First-principles data

MnFeCl<sub>6</sub> in C2/m, monoclinic by r2SCAN+U+rVV10 -> m<sub>h</sub>* (∥ layers) 1.0 m_e, density of states effective mass of holes 2.2 m_e, effective valence band density of states (300 K) 8.2e+19 cm⁻³, spacing between the uppermost valence band and the next one of like spin 0.37 eV, ΔE to VB top of opposite spin 0.17 eV
Gd(SH)<sub>2</sub>Br in P2<sub>1</sub>/m, monoclinic by r2SCAN+rVV10 -> m<sub>h</sub>* (∥ layers) 0.91 m_e, density of states effective mass of holes 1.2 m_e, effective valence band density of states (300 K) 3.3e+19 cm⁻³, spacing between the uppermost valence band and the next one of like spin 0.16 eV, ΔE to VB top of opposite spin 0.06 eV